Computed values

Calculations on NaMnI3 (P21/m, #11) with r2SCAN+U+rVV10 yield a VB1–VB2 splitting in the spin channel of the VBM of 0.00 eV. With DFT (r2SCAN), we obtain for Ba2RuO2Se2 (C2/m, #12) a VB1–VB2 splitting in the spin channel of the VBM of 0.14 eV. Calculations on Cu2Mn3O8 (C2/m) with r2SCAN+U yield a VB1–VB2 splitting in the spin channel of the VBM of 0.14 eV. Calculations on ZnMnSe2 (P3m1) with DFT (r2SCAN) yield a VB1–VB2 splitting in the spin channel of the VBM of 0.06 eV.